Simulation summary

| Compound | Space group | Theory | Remark | Result |
|---|---|---|---|---|
| MgFeO2 | P4/mmm | BLYP | - | unit-cell volume 40.56 Å³; number of atoms in the cell 4 |
| La3Al4Ge2 | C2/m | r²SCAN | - | cell volume V 437.2 Å³; number of formula units Z 2; volume per atom 24.29 Å³ |
| LaScRu2O6 | R3 | PBE | - | conventional cell volume (hexagonal axes) 367.0 Å³; number of atoms in the cell 30; volume per atom 12.23 Å³ |
| Ti2NbN3 | Immm | r²SCAN | - | cell volume 119.3 Å³; number of formula units Z 2; volume per atom 9.944 Å³ |
| BSF | R3m | PET-MAD-S 1.6+D3(BJ) (machine-learned potential) | - | unit-cell volume (hexagonal axes) 122.5 Å³; number of atoms in the cell 9 |
| NiFe | Cccm | CHGNet 0.3.0 (machine-learned potential) | - | volume of the conventional unit cell 179.4 Å³; number of formula units Z 8 |
| NbReSe4 | P-6m2 | PBE+D3(BJ) | - | unit cell volume 120.5 Å³; number of formula units Z 1; volume per atom 20.09 Å³ |
| VNbTaO6 | P42nm | PBEsol | not the ground state | conventional cell volume 202.4 Å³; number of formula units Z 2 |
| KMgB3O6 | C2221 | r²SCAN | - | cell volume 652.1 Å³; number of atoms in the cell 44; volume per atom 14.82 Å³ |
| AgLaPd2Al2 | P-3m1 | r2SCAN+SOC | - | cell volume V (Z = 1) 116.8 Å³ |
| BaPbZrSnO6 | Pmm2 | SevenNet-l3i5 (machine-learned potential) | - | unit cell volume (Z = 1) 149.0 Å³ |
| C20H28S4 | P-1 | r2SCAN+rVV10 | - | cell volume (52 atoms) 477.9 Å³ |
| Al4Se3S | Cm | r2SCAN+D3(BJ) | - | unit cell volume 386.0 Å³; number of formula units Z 2; volume per atom 24.12 Å³ |
| BeZnPb2As4 | I-42m | PBEsol+D3 | - | unit cell volume 383.6 Å³; number of formula units Z 2 |
| Pd4SnSi3 | Pm | r²SCAN | - | volume of the unit cell 128.0 Å³; number of atoms in the cell 8 |
| Sr3Hf2TiO9 | P-3m1 | r²SCAN | - | unit-cell volume 198.8 Å³; number of formula units Z 1 |
| L10 NiPd | - | LDA | - | unit cell volume (Z = 1) 24.50 Å³; volume per atom 12.25 Å³ |
| Sc3Ir2In | P4/mmm | LAK | - | unit cell volume 116.7 Å³; number of atoms in the cell 6 |
| NaBa2Sr2B3N6 | Fmmm | rev-vdW-DF2 | - | unit cell volume 931.5 Å³; number of atoms in the cell 56; volume per atom 16.63 Å³ |
| GaBiO4 | Cmmm | LDA | - | unit cell volume (Z = 2) 138.3 Å³ |
| TiSnO4 | Pnc2 | PBE | - | unit cell volume (12 atoms) 138.1 Å³; volume per atom 11.51 Å³ |
| RhPt3 | Pm-3m | vdW-DF-cx | - | conventional cell volume (4 atoms) 59.05 Å³ |
| RbPdTe | P4/nmm | r2SCAN+rVV10 | - | unit cell volume (6 atoms) 177.4 Å³ |
| Fe7Mn | Cmmm | PBEsol | - | unit-cell volume 172.7 Å³; number of formula units Z 2 |